{"formula": "Mn2CoInC", "sg": "P4/mmm", "xc": "r²SCAN + SOC", "orbital moments (spins along c, Co) [μB]": 0.074, "orbital moments (spins along c, In) [μB]": -0.003, "orbital moments (spins along a, Co) [μB]": 0.048, "orbital moments (spins along a, In) [μB]": -0.003}
{"formula": "Heusler Ru2MnSn", "xc": "r²SCAN + SOC", "orbital moments (spins along [1 1 −1], Ru) [μB]": -0.025, "orbital moments (spins along [1 −1 0], Ru) [μB]": -0.006}
{"formula": "V7Ni6", "sg": "R-3m", "xc": "r²SCAN + SOC", "orbital moments (spins along a, Ni) [μB]": 0.008}
{"formula": "TaCo2Ni", "sg": "I-4m2", "xc": "r²SCAN + SOC", "orbital moments (spins along c, Ni) [μB]": -0.007}
{"formula": "Mn2NiAl", "sg": "I-4m2", "xc": "r²SCAN + SOC", "orbital moments (spins along c, Ni) [μB]": 0.025}
{"formula": "GaCrCl2F", "sg": "P4/mmm", "xc": "r²SCAN + SOC", "orbital moments (spins along b, Cr) [μB]": -0.029}
{"formula": "Mo2CrFe3", "sg": "R-3m", "xc": "r²SCAN + SOC", "orbital moments (spins along c, Cr) [μB]": -0.028, "orbital moments (spins along c, Fe) [μB]": 0.054, "orbital moments (spins along a, Cr) [μB]": -0.026, "orbital moments (spins along a, Fe) [μB]": 0.054}
{"formula": "V6MnIn", "sg": "Pm-3", "xc": "r²SCAN + SOC", "orbital moments (spins along a, V) [μB]": -0.008}
{"formula": "NbFe3", "sg": "Fm-3m", "xc": "r²SCAN + SOC", "orbital moments (spins along a, Nb) [μB]": -0.013}